DFT results

r2SCAN+rVV10 with HSE06 band edges gives Sc on Mg's site in AgMg2AlSe4 (I-42m) (remark: further charges may be stable) a zero-phonon transition energy for hole capture by the q = 0 defect of 2.19 eV, a relaxation energy for hole capture in charge state 0 of 0.28 eV, an average phonon energy for hole capture in charge state 0 of 33 meV, a lower-bound Huang-Rhys factor for capture of a hole by the defect with charge 0 of 8.4, a classical barrier height E_b for nonradiative h⁺ capture at q = 0 of 3.22 eV and a peak emission energy E_em for hole capture at charge 0 (if radiative) of 1.90 eV.